crystal, space group, theory, bulk modulus B0 [GPa]
Al2Rh3IrW2, Cmmm, PET-OMAD-S (machine-learned potential), 246
CoCuS2, P21/m, SevenNet-0 (machine-learned potential), 99